Calculated properties

[rVV10] Ga₂S₂Te in R-3m, No. 166: conventional cell volume (hexagonal axes, Z = 3) = 339.0 Å³
[MACE-MPA-0 (machine-learned potential)] diamond-cubic Ge in Fd-3m: unit-cell volume = 187.1 Å³, number of atoms in the cell = 8
[optB86b-vdW] As₃Se₂ in R-3m, No. 166: cell volume V (hexagonal axes, Z = 3) = 319.2 Å³, volume per atom = 21.28 Å³
[r2SCAN+rVV10] La₃Pt₄In₇ in C2/m, No. 12: cell volume = 639.2 Å³, number of atoms in the cell = 28
[r²SCAN] Au₂AgIn in I4/mmm, No. 139: volume of the unit cell = 147.1 Å³, number of atoms in the cell = 8
[PBE] LaCrGa₄ in Pmma, No. 51: cell volume V = 232.3 Å³, number of atoms in the cell = 12
[SevenNet-l3i5 (machine-learned potential)] CaAl₂ZrO₆ in R32, No. 155: unit-cell volume (hexagonal axes, Z = 3) = 302.1 Å³
[r2SCAN+rVV10] BiIn₇Se₂₀ in Cm, No. 8: cell volume V = 1575 Å³, number of atoms in the cell = 56
[r²SCAN] RuSn₂ in I4/mcm, No. 140: conventional cell volume = 234.8 Å³, number of atoms in the cell = 12
[PBE] CsPtTl in F-43m: cell volume V = 1779 Å³, number of atoms in the cell = 48
[PBEsol] Al₇InB₂N₄As₆ in Pm, No. 6: cell volume = 312.2 Å³, number of formula units Z = 1
[LDA] Sr₂(VO)₃(SeO₃)₅ in Pnma, No. 62: cell volume V = 1493 Å³, number of atoms in the cell = 112
[HSE06+D3] β-TeO₂ in Pbca, No. 61: unit-cell volume (Z = 8) = 359.8 Å³, volume per atom = 14.99 Å³
[r²SCAN] Y₂Cu₆Al in P-3m1, No. 164: unit cell volume (Z = 1) = 143.3 Å³
[PET-MAD-S 1.6 (machine-learned potential)] LiBGeO₄ in I-4, No. 82: unit cell volume (Z = 2) = 139.7 Å³
[PBEsol] Ta₅Pd in Cmmm, No. 65: unit cell volume = 204.7 Å³, number of formula units Z = 2, volume per atom = 17.06 Å³
[r2SCAN+D3(BJ)] Ga₄Te₃Se in P-6m2, No. 187: cell volume V = 463.6 Å³, number of formula units Z = 2
[PET-MAD-S 1.6 (machine-learned potential)] Y₄Pt₄GaSn₅ in P1, No. 1: volume of the unit cell = 305.1 Å³, number of atoms in the cell = 14
[LDA] Sr2CuO4 in I4/mmm: cell volume (14 atoms) = 173.6 Å³, volume per atom = 12.40 Å³
[PBEsol] Sr₂LaNbO₆ in Fm-3m, No. 225: cell volume = 627.9 Å³, number of formula units Z = 4
[optPBE-vdW] ScGe2GaTe5 in P3m1: unit-cell volume = 265.5 Å³, number of atoms in the cell = 9
[PBE] o-SiP (remark: it relaxed far from the starting structure): volume of the conventional unit cell (48 atoms) = 1155 Å³
[r2SCAN+rVV10] SnBr₂ in Pnma, No. 62: unit-cell volume (12 atoms) = 369.7 Å³, volume per atom = 30.81 Å³
[r²SCAN] Zr₂Pt₃Ga₅ in Cmc2₁, No. 36: volume of the unit cell (40 atoms) = 676.4 Å³
[r²SCAN] YHf₄Co₅ in P4/mmm, No. 123: unit-cell volume = 165.2 Å³, number of atoms in the cell = 10
[MACE-MPA-0 (machine-learned potential)] NaBiS₂ in R-3m, No. 166: unit-cell volume (hexagonal axes, Z = 3) = 293.9 Å³
[BEEF-vdW] FeGa in Cmcm, No. 63 (remark: not the ground state): volume of the unit cell (8 atoms) = 107.0 Å³, volume per atom = 13.37 Å³
[HSE06] Pb4MgTe3Se2 in I4mm: cell volume V (20 atoms) = 628.8 Å³
[r²SCAN] AgCoAl in I4mm, No. 107: volume of the unit cell (Z = 2) = 81.44 Å³
[r2SCAN+D3(BJ)-ATM+SOC] BaMgAu₂Ga in I-4m2, No. 119: volume of the conventional unit cell (Z = 2) = 234.2 Å³
[r2SCAN+rVV10] Rb₃HgF₅ in C2/c, No. 15: cell volume V = 686.5 Å³, number of atoms in the cell = 36
[rVV10] As₂Te₃ in Pnma, No. 62: cell volume (Z = 4) = 633.0 Å³